First-principles data

monoclinic TaLaBa2O6 in P2_1/c
functional: DFT (r2SCAN)
isochoric molar heat capacity at 50 K: 62 J/(mol K)
isochoric molar heat capacity at 100 K: 122 J/(mol K)
isochoric molar heat capacity at 200 K: 184 J/(mol K)
isochoric molar heat capacity at 298 K: 212 J/(mol K)
isochoric molar heat capacity at 600 K: 238 J/(mol K)
isochoric molar heat capacity at 1000 K: 245 J/(mol K)

monoclinic NaH2AsO4·H2O in P2_1/m
functional: r2SCAN+rVV10
isochoric molar heat capacity at 50 K: 31 J/(mol K)
isochoric molar heat capacity at 100 K: 72 J/(mol K)
isochoric molar heat capacity at 200 K: 121 J/(mol K)
isochoric molar heat capacity at 298 K: 153 J/(mol K)
isochoric molar heat capacity at 600 K: 205 J/(mol K)
isochoric molar heat capacity at 1000 K: 232 J/(mol K)

monoclinic Ca5Si2N6 in C2/m
functional: DFT (r2SCAN)
isochoric molar heat capacity at 50 K: 31 J/(mol K)
isochoric molar heat capacity at 100 K: 94 J/(mol K)
isochoric molar heat capacity at 200 K: 186 J/(mol K)
isochoric molar heat capacity at 298 K: 238 J/(mol K)
isochoric molar heat capacity at 600 K: 296 J/(mol K)
isochoric molar heat capacity at 1000 K: 313 J/(mol K)

monoclinic AsP5 in Cm
functional: r2SCAN+rVV10
isochoric molar heat capacity at 50 K: 27.0 J/(mol K)
isochoric molar heat capacity at 100 K: 62.4 J/(mol K)
isochoric molar heat capacity at 200 K: 108.0 J/(mol K)
isochoric molar heat capacity at 298 K: 127.2 J/(mol K)
isochoric molar heat capacity at 600 K: 143.4 J/(mol K)
isochoric molar heat capacity at 1000 K: 147.6 J/(mol K)

GdCuO2 in R-3m
functional: DFT (r2SCAN)
isochoric molar heat capacity at 50 K: 23.2 J/(mol K)
isochoric molar heat capacity at 100 K: 44.4 J/(mol K)
isochoric molar heat capacity at 200 K: 70.0 J/(mol K)
isochoric molar heat capacity at 298 K: 82.4 J/(mol K)
isochoric molar heat capacity at 600 K: 94.4 J/(mol K)
isochoric molar heat capacity at 1000 K: 97.6 J/(mol K)

hexagonal ordered W0.75Mo0.25Te1.5Se0.5 in P-6m2
functional: r2SCAN+rVV10
isochoric molar heat capacity at 50 K: 23.1 J/(mol K)
isochoric molar heat capacity at 100 K: 49.2 J/(mol K)
isochoric molar heat capacity at 200 K: 66.6 J/(mol K)
isochoric molar heat capacity at 298 K: 70.8 J/(mol K)
isochoric molar heat capacity at 600 K: 73.8 J/(mol K)
isochoric molar heat capacity at 1000 K: 74.4 J/(mol K)

MgInGaSe4 in I-4
functional: r2SCAN+rVV10
isochoric molar heat capacity at 50 K: 60.9 J/(mol K)
isochoric molar heat capacity at 100 K: 112.7 J/(mol K)
isochoric molar heat capacity at 200 K: 152.6 J/(mol K)
isochoric molar heat capacity at 298 K: 163.8 J/(mol K)
isochoric molar heat capacity at 600 K: 172.2 J/(mol K)
isochoric molar heat capacity at 1000 K: 173.6 J/(mol K)

tetragonal ScYOSe2 in P4/nmm
functional: DFT (r2SCAN)
isochoric molar heat capacity at 50 K: 33.0 J/(mol K)
isochoric molar heat capacity at 100 K: 69.5 J/(mol K)
isochoric molar heat capacity at 200 K: 100.5 J/(mol K)
isochoric molar heat capacity at 298 K: 111.5 J/(mol K)
isochoric molar heat capacity at 600 K: 121.0 J/(mol K)
isochoric molar heat capacity at 1000 K: 123.5 J/(mol K)

tetragonal ordered MgTe0.5Se0.5 in I-42d
functional: r2SCAN+rVV10
isochoric molar heat capacity at 50 K: 16.4 J/(mol K)
isochoric molar heat capacity at 100 K: 30.0 J/(mol K)
isochoric molar heat capacity at 200 K: 42.6 J/(mol K)
isochoric molar heat capacity at 298 K: 46.2 J/(mol K)
isochoric molar heat capacity at 600 K: 49.0 J/(mol K)
isochoric molar heat capacity at 1000 K: 49.6 J/(mol K)

scheelite-type yttrium orthovanadate (YVO4) in I4_1/a
functional: DFT (r2SCAN)
isochoric molar heat capacity at 50 K: 12.6 J/(mol K)
isochoric molar heat capacity at 100 K: 44.4 J/(mol K)
isochoric molar heat capacity at 200 K: 87.6 J/(mol K)
isochoric molar heat capacity at 298 K: 110.4 J/(mol K)
isochoric molar heat capacity at 600 K: 136.2 J/(mol K)
isochoric molar heat capacity at 1000 K: 144.6 J/(mol K)
lab value: YVO4 (I41/amd): heat capacity = 104 J/(mol K) (single crystal, 300 K)

orthorhombic GeRuS in Pmn2_1
functional: DFT (r2SCAN)
isochoric molar heat capacity at 50 K: 9.6 J/(mol K)
isochoric molar heat capacity at 100 K: 32.4 J/(mol K)
isochoric molar heat capacity at 200 K: 57.0 J/(mol K)
isochoric molar heat capacity at 298 K: 65.7 J/(mol K)
isochoric molar heat capacity at 600 K: 72.3 J/(mol K)
isochoric molar heat capacity at 1000 K: 73.8 J/(mol K)

AgFeV2O7 in P-1
functional: r2SCAN+U
isochoric molar heat capacity at 50 K: 45 J/(mol K)
isochoric molar heat capacity at 100 K: 101 J/(mol K)
isochoric molar heat capacity at 200 K: 172 J/(mol K)
isochoric molar heat capacity at 298 K: 207 J/(mol K)
isochoric molar heat capacity at 600 K: 251 J/(mol K)
isochoric molar heat capacity at 1000 K: 265 J/(mol K)

orthorhombic Y2SrS4 in Pnma
functional: DFT (r2SCAN)
isochoric molar heat capacity at 50 K: 42.7 J/(mol K)
isochoric molar heat capacity at 100 K: 101.5 J/(mol K)
isochoric molar heat capacity at 200 K: 148.4 J/(mol K)
isochoric molar heat capacity at 298 K: 161.7 J/(mol K)
isochoric molar heat capacity at 600 K: 171.5 J/(mol K)
isochoric molar heat capacity at 1000 K: 173.6 J/(mol K)

gibbsite Al(OH)3 in P21/c
functional: r2SCAN+rVV10
isochoric molar heat capacity at 50 K: 4.9 J/(mol K)
isochoric molar heat capacity at 100 K: 20.3 J/(mol K)
isochoric molar heat capacity at 200 K: 57.4 J/(mol K)
isochoric molar heat capacity at 298 K: 85.4 J/(mol K)
isochoric molar heat capacity at 600 K: 125.3 J/(mol K)
isochoric molar heat capacity at 1000 K: 143.5 J/(mol K)
lab value: heat capacity = 186.3 J/(mol K) for Al2O3(H2O)3 (α, 298 K)

rhombohedral RhInSr3O6 in R-3c
functional: DFT (r2SCAN)
isochoric molar heat capacity at 50 K: 40 J/(mol K)
isochoric molar heat capacity at 100 K: 107 J/(mol K)
isochoric molar heat capacity at 200 K: 190 J/(mol K)
isochoric molar heat capacity at 298 K: 228 J/(mol K)
isochoric molar heat capacity at 600 K: 261 J/(mol K)
isochoric molar heat capacity at 1000 K: 270 J/(mol K)

C40 titanium disilicide (TiSi2) in P6_222
functional: DFT (r2SCAN)
isochoric molar heat capacity at 50 K: 4.2 J/(mol K)
isochoric molar heat capacity at 100 K: 25.5 J/(mol K)
isochoric molar heat capacity at 200 K: 54.3 J/(mol K)
isochoric molar heat capacity at 298 K: 64.5 J/(mol K)
isochoric molar heat capacity at 600 K: 72.0 J/(mol K)
isochoric molar heat capacity at 1000 K: 73.8 J/(mol K)
lab value: TiSi2 (Fddd): heat capacity = 65.5 J/(mol K) (298.15 K)